* calcite-type AlBO3 (R-3c): PBE0 calculated band gap E_g 8.6 eV